tetragonal Rh4NiLa2P3 (P-4m2) was studied in r2SCAN (remark: metallic, and in good metals electrons carry most of the heat), where its B/G ratio equals 2.73, its P-wave velocity VP equals 5.37 km s⁻¹, its shear wave velocity equals 2.66 km s⁻¹, its vm equals 2.99 km s⁻¹, its TD equals 347 K and its κph,min equals 0.91 W/(m K). tetragonal RuLaAsF (P4/nmm) was studied in r2SCAN (remark: metallic, and in good metals electrons carry most of the heat), where its B/G ratio equals 2.07, its P-wave velocity VP equals 4.98 km s⁻¹, its shear wave velocity equals 2.70 km s⁻¹, its vm equals 3.01 km s⁻¹, its TD equals 343 K and its κph,min equals 0.84 W/(m K). orthorhombic Al6CuMn5 (Cmmm) was studied in r2SCAN (remark: metallic, and in good metals electrons carry most of the heat), where its B/G ratio equals 1.35, its P-wave velocity VP equals 6.34 km s⁻¹, its shear wave velocity equals 3.87 km s⁻¹, its vm equals 4.27 km s⁻¹, its TD equals 531 K and its κph,min equals 1.4 W/(m K). Within r2SCAN, tetragonal Zn2Ni3Mg (P4/mmm) (remark: metallic, and in good metals electrons carry most of the heat) is found to have a B/G ratio of 2.10, a P-wave velocity VP of 5.46 km s⁻¹, a shear wave velocity of 2.95 km s⁻¹, a vm of 3.29 km s⁻¹, a TD of 425 K and a κph,min of 1.2 W/(m K). Within r2SCAN+rVV10, monoclinic PdSr2As2 (C2/m) (remark: metallic, and in good metals electrons carry most of the heat) is found to have a B/G ratio of 1.93, a P-wave velocity VP of 4.19 km s⁻¹, a shear wave velocity of 2.32 km s⁻¹, a vm of 2.59 km s⁻¹, a TD of 262 K and a κph,min of 0.57 W/(m K). monoclinic C13H18N2OS (Cc) was studied in r2SCAN+rVV10, where its B/G ratio equals 2.34, its P-wave velocity VP equals 3.70 km s⁻¹, its shear wave velocity equals 1.93 km s⁻¹, its vm equals 2.16 km s⁻¹, its TD equals 313 K and its κph,min equals 0.99 W/(m K). tetragonal CrV5Ge2 (P-4m2) was studied in r2SCAN (remark: metallic, and in good metals electrons carry most of the heat), where its B/G ratio equals 1.82, its P-wave velocity VP equals 6.49 km s⁻¹, its shear wave velocity equals 3.66 km s⁻¹, its vm equals 4.07 km s⁻¹, its TD equals 514 K and its κph,min equals 1.4 W/(m K). tetragonal GaY5Si2 (I4/mcm) was studied in r2SCAN (remark: metallic, and in good metals electrons carry most of the heat), where its B/G ratio equals 1.52, its P-wave velocity VP equals 5.01 km s⁻¹, its shear wave velocity equals 2.97 km s⁻¹, its vm equals 3.29 km s⁻¹, its TD equals 335 K and its κph,min equals 0.71 W/(m K). Within r2SCAN+rVV10, Sr2GeSe4 (Ama2) is found to have a B/G ratio of 1.92, a P-wave velocity VP of 3.51 km s⁻¹, a shear wave velocity of 1.95 km s⁻¹, a vm of 2.17 km s⁻¹, a TD of 211 K and a κph,min of 0.44 W/(m K). Within r2SCAN, orthorhombic Na2GeO3 (Cmc2_1) is found to have a B/G ratio of 2.02, a P-wave velocity VP of 5.49 km s⁻¹, a shear wave velocity of 3.00 km s⁻¹, a vm of 3.34 km s⁻¹, a TD of 416 K and a κph,min of 1.1 W/(m K). Within r2SCAN, dolomite-type BaSnB2O6 is found to have a B/G ratio of 2.51, a P-wave velocity VP of 5.86 km s⁻¹, a shear wave velocity of 2.99 km s⁻¹, a vm of 3.35 km s⁻¹, a TD of 425 K and a κph,min of 1.2 W/(m K). Within r2SCAN+rVV10, monoclinic Y5PSe5 (C2/m) (remark: metallic, and in good metals electrons carry most of the heat) is found to have a B/G ratio of 1.58, a P-wave velocity VP of 5.04 km s⁻¹, a shear wave velocity of 2.95 km s⁻¹, a vm of 3.27 km s⁻¹, a TD of 332 K and a κph,min of 0.71 W/(m K). Within r2SCAN, rhombohedral Ir2Ni3 (R-3m) (remark: metallic, and in good metals electrons carry most of the heat) is found to have a B/G ratio of 1.90, a P-wave velocity VP of 5.45 km s⁻¹, a shear wave velocity of 3.03 km s⁻¹, a vm of 3.38 km s⁻¹, a TD of 434 K and a κph,min of 1.2 W/(m K). hexagonal V3Sr5O13 (P6_3/m) was studied in r2SCAN, where its B/G ratio equals 2.31, its P-wave velocity VP equals 5.36 km s⁻¹, its shear wave velocity equals 2.81 km s⁻¹, its vm equals 3.14 km s⁻¹, its TD equals 375 K and its κph,min equals 0.98 W/(m K). Within r2SCAN, trigonal Zn2BaF6 (P-31m) is found to have a B/G ratio of 3.05, a P-wave velocity VP of 4.59 km s⁻¹, a shear wave velocity of 2.19 km s⁻¹, a vm of 2.46 km s⁻¹, a TD of 295 K and a κph,min of 0.80 W/(m K). Within r2SCAN, monoclinic ZnSr2Si (P2_1/m) (remark: metallic, and in good metals electrons carry most of the heat) is found to have a B/G ratio of 1.43, a P-wave velocity VP of 4.24 km s⁻¹, a shear wave velocity of 2.55 km s⁻¹, a vm of 2.82 km s⁻¹, a TD of 272 K and a κph,min of 0.54 W/(m K). Within r2SCAN+U, triclinic V2InO6 (P-1) is found to have a B/G ratio of 2.09, a P-wave velocity VP of 6.80 km s⁻¹, a shear wave velocity of 3.67 km s⁻¹, a vm of 4.10 km s⁻¹, a TD of 542 K and a κph,min of 1.5 W/(m K). Within r2SCAN, BaMgPdZn (R3m) (remark: metallic, and in good metals electrons carry most of the heat) is found to have a B/G ratio of 2.89, a P-wave velocity VP of 3.38 km s⁻¹, a shear wave velocity of 1.64 km s⁻¹, a vm of 1.85 km s⁻¹, a TD of 185 K and a κph,min of 0.42 W/(m K). tetragonal Rh9MnNb2 (P4/mmm) was studied in r2SCAN (remark: metallic, and in good metals electrons carry most of the heat), where its B/G ratio equals 1.76, its P-wave velocity VP equals 6.22 km s⁻¹, its shear wave velocity equals 3.54 km s⁻¹, its vm equals 3.93 km s⁻¹, its TD equals 483 K and its κph,min equals 1.3 W/(m K). Within r2SCAN+U, monoclinic FeWP2O8 (P2_1/m) is found to have a B/G ratio of 1.60, a P-wave velocity VP of 4.61 km s⁻¹, a shear wave velocity of 2.69 km s⁻¹, a vm of 2.98 km s⁻¹, a TD of 388 K and a κph,min of 1.1 W/(m K). Within r2SCAN, tetragonal AuPtPdZr (I-4m2) (remark: metallic, and in good metals electrons carry most of the heat) is found to have a B/G ratio of 2.54, a P-wave velocity VP of 4.52 km s⁻¹, a shear wave velocity of 2.30 km s⁻¹, a vm of 2.58 km s⁻¹, a TD of 299 K and a κph,min of 0.77 W/(m K). Within r2SCAN, Y2MgCu4Ga3 (P-4m2) (remark: metallic, and in good metals electrons carry most of the heat) is found to have a B/G ratio of 3.27, a P-wave velocity VP of 4.51 km s⁻¹, a shear wave velocity of 2.10 km s⁻¹, a vm of 2.37 km s⁻¹, a TD of 272 K and a κph,min of 0.72 W/(m K). TiTa4W5 (P4/mmm) was studied in r2SCAN (remark: metallic, and in good metals electrons carry most of the heat), where its B/G ratio equals 3.71, its P-wave velocity VP equals 4.42 km s⁻¹, its shear wave velocity equals 1.97 km s⁻¹, its vm equals 2.22 km s⁻¹, its TD equals 259 K and its κph,min equals 0.71 W/(m K). Within r2SCAN, Li3PrBi2 (P-3m1) (remark: metallic, and in good metals electrons carry most of the heat) is found to have a B/G ratio of 1.32, a P-wave velocity VP of 3.47 km s⁻¹, a shear wave velocity of 2.13 km s⁻¹, a vm of 2.35 km s⁻¹, a TD of 242 K and a κph,min of 0.52 W/(m K). Within r2SCAN+rVV10, monoclinic LaBr2Cl (P2_1/m) is found to have a B/G ratio of 1.96, a P-wave velocity VP of 3.52 km s⁻¹, a shear wave velocity of 1.94 km s⁻¹, a vm of 2.16 km s⁻¹, a TD of 209 K and a κph,min of 0.43 W/(m K). monoclinic AlMo4Ti (C2/m) was studied in r2SCAN (remark: metallic, and in good metals electrons carry most of the heat), where its B/G ratio equals 2.51, its P-wave velocity VP equals 6.06 km s⁻¹, its shear wave velocity equals 3.09 km s⁻¹, its vm equals 3.46 km s⁻¹, its TD equals 413 K and its κph,min equals 1.1 W/(m K). Au6Zn2Al (C2/m) was studied in r2SCAN (remark: metallic, and in good metals electrons carry most of the heat), where its B/G ratio equals 4.64, its P-wave velocity VP equals 3.31 km s⁻¹, its shear wave velocity equals 1.35 km s⁻¹, its vm equals 1.53 km s⁻¹, its TD equals 179 K and its κph,min equals 0.52 W/(m K). Within r2SCAN, PdGaF6 (P-1) is found to have a B/G ratio of 1.31, a P-wave velocity VP of 4.25 km s⁻¹, a shear wave velocity of 2.61 km s⁻¹, a vm of 2.88 km s⁻¹, a TD of 375 K and a κph,min of 1.0 W/(m K). double perovskite IrPr2LiO6 was studied in r2SCAN, where its B/G ratio equals 2.16, its P-wave velocity VP equals 4.90 km s⁻¹, its shear wave velocity equals 2.62 km s⁻¹, its vm equals 2.93 km s⁻¹, its TD equals 378 K and its κph,min equals 1.1 W/(m K). Ba3AlO4F (Pnma) was studied in r2SCAN, where its B/G ratio equals 2.15, its P-wave velocity VP equals 4.82 km s⁻¹, its shear wave velocity equals 2.58 km s⁻¹, its vm equals 2.89 km s⁻¹, its TD equals 333 K and its κph,min equals 0.84 W/(m K). Within r2SCAN+U, triclinic Ni2CuTeO6 (P1) is found to have a B/G ratio of 2.55, a P-wave velocity VP of 6.37 km s⁻¹, a shear wave velocity of 3.23 km s⁻¹, a vm of 3.63 km s⁻¹, a TD of 492 K and a κph,min of 1.5 W/(m K). Within r2SCAN, trigonal GaZr10Sb6 (P-31m) (remark: metallic, and in good metals electrons carry most of the heat) is found to have a B/G ratio of 1.93, a P-wave velocity VP of 5.13 km s⁻¹, a shear wave velocity of 2.84 km s⁻¹, a vm of 3.16 km s⁻¹, a TD of 337 K and a κph,min of 0.77 W/(m K).